DFT results

We ran r2SCAN+rVV10 and r2SCAN on MgZnTe₂ (Cm, monoclinic) (remark: signs depend on the cell's orientation) and found that its piezoelectric matrix element d11 (strain-charge form) is 0.2 pC/N, its piezoelectric matrix element d12 (strain-charge form) is 0.6 pC/N, its piezoelectric matrix element d13 (strain-charge form) is -0.3 pC/N, its piezoelectric matrix element d15 (strain-charge form) is -4.8 pC/N, its piezoelectric matrix element d24 (strain-charge form) is 3.1 pC/N and its piezoelectric matrix element d26 (strain-charge form) is 4.4 pC/N.
When Cu6GeWS8 (P63mc) is calculated with r2SCAN (remark: signs depend on the cell's orientation), the piezoelectric matrix element d15 (strain-charge form) is 0.1 pC/N, the piezoelectric matrix element d31 (strain-charge form) is -0.1 pC/N and the piezoelectric matrix element d33 (strain-charge form) is 0.1 pC/N.
When NaGaO2 (Pna21) is calculated with r2SCAN (remark: signs depend on the cell's orientation), the piezoelectric matrix element d15 (strain-charge form) is -12.6 pC/N, the piezoelectric matrix element d24 (strain-charge form) is -6.4 pC/N, the piezoelectric matrix element d31 (strain-charge form) is 2.3 pC/N, the piezoelectric matrix element d32 (strain-charge form) is -13.9 pC/N and the piezoelectric matrix element d33 (strain-charge form) is 16.4 pC/N.
We ran r2SCAN on Sc₂TeO₆ (P321, trigonal) (remark: signs depend on the cell's orientation) and found that its piezoelectric matrix element d11 (strain-charge form) is 1.1 pC/N and its piezoelectric matrix element d14 (strain-charge form) is 0.3 pC/N.
We ran PBEsol+U on CrW₂Se₂S₄ (R3m, rhombohedral) (remark: signs depend on the cell's orientation) and found that its piezoelectric matrix element d31 (strain-charge form) is 0.0 pC/N, its piezoelectric matrix element d32 (strain-charge form) is 0.0 pC/N, its piezoelectric matrix element d33 (strain-charge form) is 0.7 pC/N and its piezoelectric matrix element d35 (strain-charge form) is -0.3 pC/N.
When K2Zn2Si8O19 (C2) is calculated with r2SCAN (remark: signs depend on the cell's orientation), the piezoelectric matrix element d34 (strain-charge form) is 1.6 pC/N and the piezoelectric matrix element d36 (strain-charge form) is 0.8 pC/N.
When Sr₇CaPd₂O₁₂ (R32, rhombohedral) is calculated with r2SCAN (remark: signs depend on the cell's orientation), the piezoelectric matrix element d11 (strain-charge form) is 0.2 pC/N and the piezoelectric matrix element d14 (strain-charge form) is 0.1 pC/N.
We ran r2SCAN and HSE06 on SrCaCu₂F₈ (I-4, tetragonal) (remark: signs depend on the cell's orientation) and found that its piezoelectric matrix element d14 (strain-charge form) is 0.3 pC/N, its piezoelectric matrix element d15 (strain-charge form) is 0.1 pC/N, its piezoelectric matrix element d31 (strain-charge form) is 5.8 pC/N and its piezoelectric matrix element d36 (strain-charge form) is -6.1 pC/N.
When K₃V(O₂)₄ (I-42m, tetragonal) is calculated with r2SCAN (remark: signs depend on the cell's orientation), the piezoelectric matrix element d14 (strain-charge form) is -7.4 pC/N and the piezoelectric matrix element d36 (strain-charge form) is -30.1 pC/N.
When Ba₂GeS₅ (Cm, monoclinic) is calculated with r2SCAN+rVV10 and r2SCAN (remark: signs depend on the cell's orientation), the piezoelectric matrix element d31 (strain-charge form) is -9.7 pC/N, the piezoelectric matrix element d32 (strain-charge form) is 0.5 pC/N, the piezoelectric matrix element d33 (strain-charge form) is 10.7 pC/N and the piezoelectric matrix element d35 (strain-charge form) is 2.5 pC/N.
We ran r2SCAN+U and HSE06 on MgW4O12 (P1) (remark: signs depend on the cell's orientation) and found that its piezoelectric matrix element d21 (strain-charge form) is -4.2 pC/N, its piezoelectric matrix element d22 (strain-charge form) is -10.0 pC/N, its piezoelectric matrix element d23 (strain-charge form) is 8.0 pC/N, its piezoelectric matrix element d24 (strain-charge form) is -5.2 pC/N, its piezoelectric matrix element d25 (strain-charge form) is 0.7 pC/N and its piezoelectric matrix element d26 (strain-charge form) is 7.7 pC/N.
When YBiCu₂O₂Se₂ (P4mm, tetragonal) is calculated with r2SCAN (remark: signs depend on the cell's orientation), the piezoelectric matrix element d15 (strain-charge form) is -28.6 pC/N, the piezoelectric matrix element d31 (strain-charge form) is 1.8 pC/N and the piezoelectric matrix element d33 (strain-charge form) is -3.3 pC/N.
When ZnCoGeO₄ (P4₁22, tetragonal) is calculated with r2SCAN+U and HSE06 (remark: signs depend on the cell's orientation), the piezoelectric matrix element d14 (strain-charge form) is -0.2 pC/N.
When LaCrSbO₆ (Cc, monoclinic) is calculated with r2SCAN+U and HSE06 (remark: signs depend on the cell's orientation), the piezoelectric matrix element d31 (strain-charge form) is -2.0 pC/N, the piezoelectric matrix element d32 (strain-charge form) is 2.0 pC/N, the piezoelectric matrix element d33 (strain-charge form) is -0.1 pC/N and the piezoelectric matrix element d35 (strain-charge form) is -7.4 pC/N.
Experiment gives ZnO (P63mc) a piezoelectric coefficient d15 of -8 pC/N (303 K), a piezoelectric coefficient d31 of -5 pC/N (hexagonal (6mm), single crystal) and a piezoelectric coefficient d33 of 12 pC/N (wurtzite, single crystal). When wurtzite ZnO is calculated with r2SCAN (remark: signs depend on the cell's orientation), the piezoelectric matrix element d15 (strain-charge form) is -13.3 pC/N, the piezoelectric matrix element d31 (strain-charge form) is -5.9 pC/N and the piezoelectric matrix element d33 (strain-charge form) is 12.0 pC/N.
When Ag₃F₄ (I-42d, tetragonal) is calculated with r2SCAN and HSE06 (remark: signs depend on the cell's orientation), the piezoelectric matrix element d14 (strain-charge form) is 13.9 pC/N and the piezoelectric matrix element d36 (strain-charge form) is 6.4 pC/N.
We ran r2SCAN+U and HSE06 on Zn₂FeWO₆ (P1, triclinic) (remark: signs depend on the cell's orientation) and found that its piezoelectric matrix element d11 (strain-charge form) is -2.6 pC/N, its piezoelectric matrix element d12 (strain-charge form) is 3.4 pC/N, its piezoelectric matrix element d13 (strain-charge form) is 0.5 pC/N, its piezoelectric matrix element d14 (strain-charge form) is -4.2 pC/N, its piezoelectric matrix element d15 (strain-charge form) is 11.8 pC/N and its piezoelectric matrix element d16 (strain-charge form) is 1.1 pC/N.
We ran r2SCAN+U and HSE06 on CrSnSbO6 (P42nm) (remark: signs depend on the cell's orientation) and found that its piezoelectric matrix element d15 (strain-charge form) is -0.3 pC/N, its piezoelectric matrix element d31 (strain-charge form) is -0.1 pC/N and its piezoelectric matrix element d33 (strain-charge form) is 0.2 pC/N.
We ran r2SCAN+U+rVV10 and HSE06 on NH4V(NH3)O(PO4) (P21) (remark: signs depend on the cell's orientation) and found that its piezoelectric matrix element d34 (strain-charge form) is 6.4 pC/N and its piezoelectric matrix element d36 (strain-charge form) is -2.8 pC/N.
We ran r2SCAN+U and HSE06 on MnTaMoO₆ (P4₂nm, tetragonal) (remark: signs depend on the cell's orientation) and found that its piezoelectric matrix element d15 (strain-charge form) is 11.0 pC/N, its piezoelectric matrix element d31 (strain-charge form) is -2.5 pC/N and its piezoelectric matrix element d33 (strain-charge form) is 3.4 pC/N.
When MoSeS (P-6m2, hexagonal) is calculated with r2SCAN+rVV10 and r2SCAN (remark: signs depend on the cell's orientation), the piezoelectric matrix element d22 (strain-charge form) is 0.0 pC/N.
When In₂GeS (I-42d, tetragonal) is calculated with r2SCAN+rVV10 and r2SCAN (remark: signs depend on the cell's orientation), the piezoelectric matrix element d14 (strain-charge form) is 5.6 pC/N and the piezoelectric matrix element d36 (strain-charge form) is 2.7 pC/N.
When BaLaBiNiO6 (P1) is calculated with r2SCAN+U and HSE06 (remark: signs depend on the cell's orientation), the piezoelectric matrix element d11 (strain-charge form) is -4.2 pC/N, the piezoelectric matrix element d12 (strain-charge form) is 1.7 pC/N, the piezoelectric matrix element d13 (strain-charge form) is -0.3 pC/N, the piezoelectric matrix element d14 (strain-charge form) is 0.0 pC/N, the piezoelectric matrix element d15 (strain-charge form) is -1.3 pC/N and the piezoelectric matrix element d16 (strain-charge form) is 3.7 pC/N.